First-principles data

indium gallium scandium nitride In2GaScN4 in Pm
functional: MACE-MPA-0 (machine-learned potential)
unit-cell volume: 116.7 Å³
number of formula units Z: 1
volume per atom: 14.59 Å³

γ-Si3N4 in Fd-3m
functional: PBE
cell volume: 472.4 Å³
number of atoms in the cell: 56

cobalt phosphide CoP2 in P21/c
functional: PBE
unit-cell volume: 157.2 Å³
number of atoms in the cell: 12
volume per atom: 13.10 Å³

titanium aluminum silicide Ti6AlSi in P-6m2
functional: r²SCAN
volume of the conventional unit cell: 127.9 Å³
number of atoms in the cell: 8